Simulation summary

According to r²SCAN, Mn9 Ta2 Zr1 [R-3m, No. 166] has a ρλ along the worst axis of 53.9 ×10⁻¹⁶ Ω m².